DFT results

crystal, symmetry, theory, remark, result
NbAu3Te2Se2, #35, r2SCAN and r2SCAN+rVV10, signs depend on the cell's orientation, ionic part of the EO coefficient r42 0.58 pm/V; ionic part of the EO coefficient r23 0.40 pm/V; ionic part of the EO coefficient r13 -1.32 pm/V; ionic part of the EO coefficient r33 0.52 pm/V; ionic part of the EO coefficient r51 -0.51 pm/V
GaZn3B6PO12, #160, r2SCAN, signs depend on the cell's orientation, ionic part of the EO coefficient r33 1.04 pm/V; ionic part of the EO coefficient r22 0.63 pm/V; ionic part of the EO coefficient r51 -0.30 pm/V; ionic part of the EO coefficient r13 -0.23 pm/V
boron nitride, #42, r2SCAN and r2SCAN+rVV10, signs depend on the cell's orientation, ionic part of the EO coefficient r33 -1.30 pm/V; ionic part of the EO coefficient r13 1.25 pm/V; ionic part of the EO coefficient r51 1.24 pm/V; ionic part of the EO coefficient r23 0.25 pm/V; ionic part of the EO coefficient r42 0.14 pm/V
wurtzite InP, P63mc, r2SCAN and r2SCAN+rVV10, signs depend on the cell's orientation, ionic part of the EO coefficient r33 0.74 pm/V; ionic part of the EO coefficient r13 -0.19 pm/V; ionic part of the EO coefficient r51 -0.18 pm/V
GaBeCuSe3, #8, r2SCAN, signs depend on the cell's orientation, ionic part of the EO coefficient r33 0.19 pm/V; ionic part of the EO coefficient r11 0.34 pm/V; ionic part of the EO coefficient r31 -0.37 pm/V; ionic part of the EO coefficient r53 -0.34 pm/V; ionic part of the EO coefficient r21 -0.28 pm/V; ionic part of the EO coefficient r62 -0.07 pm/V
Nd3TaO7, C2221, r2SCAN, signs depend on the cell's orientation, ionic part of the EO coefficient r41 0.55 pm/V; ionic part of the EO coefficient r63 -0.25 pm/V; ionic part of the EO coefficient r52 0.08 pm/V
NaYP2O7, P21, r2SCAN, signs depend on the cell's orientation, ionic part of the EO coefficient r22 1.04 pm/V; ionic part of the EO coefficient r32 -1.12 pm/V; ionic part of the EO coefficient r12 -0.65 pm/V; ionic part of the EO coefficient r61 -0.53 pm/V; ionic part of the EO coefficient r43 -0.49 pm/V; ionic part of the EO coefficient r41 -0.04 pm/V
barium calcium borate fluoride, #8, r2SCAN, signs depend on the cell's orientation, ionic part of the EO coefficient r23 2.14 pm/V; ionic part of the EO coefficient r13 -0.93 pm/V; ionic part of the EO coefficient r51 -0.72 pm/V; ionic part of the EO coefficient r33 0.67 pm/V; ionic part of the EO coefficient r31 0.51 pm/V; ionic part of the EO coefficient r62 0.50 pm/V
Ag3TaSe3S, R3m, r2SCAN and r2SCAN+rVV10, signs depend on the cell's orientation, ionic part of the EO coefficient r22 0.20 pm/V; ionic part of the EO coefficient r33 -0.28 pm/V; ionic part of the EO coefficient r13 0.21 pm/V; ionic part of the EO coefficient r51 0.02 pm/V
Ba2Ge5Si3O18, #174, r2SCAN, signs depend on the cell's orientation, ionic part of the EO coefficient r22 -0.91 pm/V; ionic part of the EO coefficient r11 -0.04 pm/V
SrCaZnAsP, Cmc21, r2SCAN, signs depend on the cell's orientation, ionic part of the EO coefficient r23 -0.60 pm/V; ionic part of the EO coefficient r13 -0.55 pm/V; ionic part of the EO coefficient r33 1.08 pm/V; ionic part of the EO coefficient r42 0.09 pm/V; ionic part of the EO coefficient r51 -0.04 pm/V
zinc(II) sulfide, #156, r2SCAN, signs depend on the cell's orientation, ionic part of the EO coefficient r33 -0.49 pm/V; ionic part of the EO coefficient r13 0.28 pm/V; ionic part of the EO coefficient r51 0.28 pm/V; ionic part of the EO coefficient r22 0.00 pm/V
GaBaF5, #19, r2SCAN, signs depend on the cell's orientation, ionic part of the EO coefficient r52 -0.57 pm/V; ionic part of the EO coefficient r41 -0.32 pm/V; ionic part of the EO coefficient r63 -0.11 pm/V
MgGaAlTe2Se2, P1, r2SCAN and r2SCAN+rVV10, signs depend on the cell's orientation, ionic part of the EO coefficient r41 -0.72 pm/V; ionic part of the EO coefficient r52 -0.55 pm/V; ionic part of the EO coefficient r63 0.07 pm/V; ionic part of the EO coefficient r43 -0.53 pm/V; ionic part of the EO coefficient r22 -0.36 pm/V; ionic part of the EO coefficient r32 -0.18 pm/V
LuCOB, #8, r2SCAN, signs depend on the cell's orientation, ionic part of the EO coefficient r62 -0.61 pm/V; ionic part of the EO coefficient r21 -0.22 pm/V; ionic part of the EO coefficient r33 0.70 pm/V; ionic part of the EO coefficient r11 0.59 pm/V; ionic part of the EO coefficient r42 -0.42 pm/V; ionic part of the EO coefficient r31 0.48 pm/V
PbNa6O5, #107, r2SCAN, signs depend on the cell's orientation, ionic part of the EO coefficient r33 -2.11 pm/V; ionic part of the EO coefficient r13 0.30 pm/V; ionic part of the EO coefficient r51 0.41 pm/V
SnZn2SiN4, #31, r2SCAN, signs depend on the cell's orientation, ionic part of the EO coefficient r13 -0.63 pm/V; ionic part of the EO coefficient r23 -0.58 pm/V; ionic part of the EO coefficient r42 -0.24 pm/V; ionic part of the EO coefficient r51 -0.17 pm/V; ionic part of the EO coefficient r33 0.60 pm/V
AlAg2SbTe4, #82, r2SCAN and r2SCAN+rVV10, signs depend on the cell's orientation, ionic part of the EO coefficient r63 -0.82 pm/V; ionic part of the EO coefficient r13 0.11 pm/V; ionic part of the EO coefficient r51 0.36 pm/V; ionic part of the EO coefficient r41 -3.06 pm/V
rhombohedral C3S, #160, r2SCAN, signs depend on the cell's orientation, ionic part of the EO coefficient r13 0.70 pm/V; ionic part of the EO coefficient r51 -0.44 pm/V; ionic part of the EO coefficient r33 0.31 pm/V; ionic part of the EO coefficient r22 0.16 pm/V
Ga2TeSe2, #109, r2SCAN and r2SCAN+rVV10, signs depend on the cell's orientation, ionic part of the EO coefficient r33 -0.17 pm/V; ionic part of the EO coefficient r13 -0.04 pm/V; ionic part of the EO coefficient r51 -0.39 pm/V
Zn4O3S, #121, r2SCAN, signs depend on the cell's orientation, ionic part of the EO coefficient r63 -0.22 pm/V; ionic part of the EO coefficient r41 -0.27 pm/V
Cu2MgSiSe4, I-42m, r2SCAN, signs depend on the cell's orientation, ionic part of the EO coefficient r41 0.32 pm/V; ionic part of the EO coefficient r63 -0.20 pm/V
NiNa2O2, #36, r2SCAN and r2SCAN+U, signs depend on the cell's orientation, ionic part of the EO coefficient r51 -0.81 pm/V; ionic part of the EO coefficient r33 -0.12 pm/V; ionic part of the EO coefficient r13 -0.09 pm/V; ionic part of the EO coefficient r42 -0.21 pm/V; ionic part of the EO coefficient r23 -0.10 pm/V
GaZnPS, #160, r2SCAN, signs depend on the cell's orientation, ionic part of the EO coefficient r33 0.45 pm/V; ionic part of the EO coefficient r22 -0.12 pm/V; ionic part of the EO coefficient r51 0.09 pm/V; ionic part of the EO coefficient r13 0.03 pm/V
Ba2MoO5, I4mm, r2SCAN, signs depend on the cell's orientation, ionic part of the EO coefficient r33 3.28 pm/V; ionic part of the EO coefficient r51 -1.73 pm/V; ionic part of the EO coefficient r13 0.13 pm/V